Calculated properties

PbSc3Te6 (C2/m), spin-orbit: if heavy; Ziman's formula (on r2SCAN's electron-phonon coupling, with PBEsol's spin-orbit correction); temperature coefficient of the phonon-limited resistivity at 300 K (r2SCAN, with any spin-orbit correction): 0.352 % per K
Cu2GeTe2Se (Imm2); Ziman's formula (on r2SCAN's electron-phonon coupling, with PBEsol's spin-orbit correction); temperature coefficient of the phonon-limited resistivity at 300 K (r2SCAN, with any spin-orbit correction): 0.351 % per K